SCAN predicts that hexagonal NaBeAs (space group P6₃/mmc) has a unit-cell volume of 110.7 Å³ and a number of atoms in the cell of 6.
MACE-MPA-0 (machine-learned potential) predicts that monoclinic CuAu₅ (space group P2/m) has a unit-cell volume of 103.1 Å³, a number of formula units Z of 1 and a volume per atom of 17.19 Å³.